Calculated properties

formula & space group & theory & result \\
\hline
KBBF (KBe2BO3F2) & R32 & PET-MAD-S 1.6 (machine-learned potential) & conventional cell volume (hexagonal axes) 317.2 Å³; number of atoms in the cell 27 \\
F6 Rb1 Sc1 V1 & Imma & r2SCAN+rVV10 & conventional cell volume 590.0 Å³; number of atoms in the cell 36 \\
C7H4ClFO & P21/c & r2SCAN+rVV10 & conventional cell volume (56 atoms) 627.8 Å³ \\
Ca1 Ni2 Sn2 & I4/mmm & DFT (r2SCAN) & conventional cell volume (Z = 2) 203.0 Å³ \\
Hf1 Ta3 W4 & P4/mmm & DFT (PBEsol) & conventional cell volume (Z = 1) 134.6 Å³ \\
Al1 Ga1 Se4 Zn1 & I-4 & DFT (r2SCAN) & conventional cell volume (14 atoms) 339.1 Å³ \\
Cs1 F3 Ge1 & R3m & DFT (PBE) & conventional cell volume (hexagonal axes, 15 atoms) 342.8 Å³; volume per atom 22.85 Å³ \\
Ca1 Hf2 Ir2 & Fmmm & PET-OMAD-S (machine-learned potential) & conventional cell volume 428.9 Å³; number of formula units Z 4 \\